Simulation summary

MACE-MPA-0 (machine-learned potential) run on MgGeZn2S2O2 (space group Pmm2) (remark: doubtful: the cell and its end members may not have kept one structure) finished: mixing enthalpy with respect to Pmm2 MgGeZn2O4 and Pmm2 MgGeZn2S4 = 32.25 meV/atom